{"formula": "NdGa2Al2", "sg": "I4/mmm", "xc": "r²SCAN", "frequency-pressure slope of the highest phonon mode [cm-1/GPa]": 6.1, "−∂ln ν/∂ln V for the topmost phonon mode": 1.73, "min. Grüneisen γ (modes ≥ 50 cm-1)": 1.44, "K_0 [GPa]": 82}
{"formula": "Ca3Ga2Si3O12 garnet", "xc": "r²SCAN", "frequency-pressure slope of the highest phonon mode [cm-1/GPa]": 4.9, "−∂ln ν/∂ln V for the topmost phonon mode": 0.81, "min. Grüneisen γ (modes ≥ 50 cm-1)": 0.5, "K_0 [GPa]": 164}
{"formula": "GaTaO4", "sg": "Cmmm", "xc": "r²SCAN", "frequency-pressure slope of the highest phonon mode [cm-1/GPa]": 5.2, "−∂ln ν/∂ln V for the topmost phonon mode": 1.27, "min. Grüneisen γ (modes ≥ 50 cm-1)": -4.2, "K_0 [GPa]": 206}
{"formula": "monoclinic Ni4B3", "xc": "r²SCAN", "frequency-pressure slope of the highest phonon mode [cm-1/GPa]": 6.1, "−∂ln ν/∂ln V for the topmost phonon mode": 1.98, "K_0 [GPa]": 226}